According to r²SCAN, BiInO8V2 (space group I-4, No. 82) (superlattice, 1/1 stacking) has an absorption edge at α = 10 μm⁻¹ of 2.575 eV, a reflectance at 589 nm of 22.92 %, a 589 nm refractive index of 2.837, an extinction coefficient k at 589 nm of 0.000, a 193 nm refractive index of 2.528 and an extinction coefficient k at 193 nm of 1.514.

According to r2SCAN+SOC, zincblende HgSe (space group F-43m, No. 216) (remark: The undoped crystal's own electrons and holes change the coefficient by 10 μV/K or more up to 10¹⁹ per cm³ at 300 K, up to 10²⁰ at 600 K and up to 10²⁰ at 900 K, and the second set's often at heavier doping and lower temperature too. Those values, of which some even have their sign reversed, hang on the overlap, and on giving electrons and holes the same relaxation time. r2SCAN can close a real gap. HSE06 gives these bands no gap) has an undoped electrical conductivity over relaxation time at 300 K of 0.88 ×10¹⁸ per Ω m s, an undoped electrical conductivity over relaxation time at 600 K of 2.3 ×10¹⁸ per Ω m s and an undoped electrical conductivity over relaxation time at 900 K of 4.1 ×10¹⁸ per Ω m s.

At the r²SCAN level, Al3CuPd2 (space group P4/mmm, No. 123) shows an enthalpy of formation of -0.68 eV/atom.

According to HSE06+SOC, electrons in the conduction band of BaO9Ti4 (space group Pmmn, No. 59) has a thermopower at 900 K for a doping level of 1e+18 cm⁻³ of -772 μV K⁻¹, a thermopower at 900 K for a doping level of 1e+19 cm⁻³ of -574 μV K⁻¹, a thermopower at 900 K for a doping level of 1e+20 cm⁻³ of -377 μV K⁻¹ and a thermopower at 900 K for a doping level of 1e+21 cm⁻³ of -192 μV K⁻¹.